Computed values

AuPF6 in Fm-3m, #225
functional: r2SCAN
ΔE_hull: 159 meV per atom
cohesive energy E_c: 3.64 eV per atom
crystal density: 4.02 g cm⁻³
formation energy with SOC: -2.110 eV per atom

YFe3(BO3)4 (yttrium iron borate) in P3121, #152
functional: r2SCAN+U
ΔE_hull: 15 meV per atom
crystal density: 4.11 g cm⁻³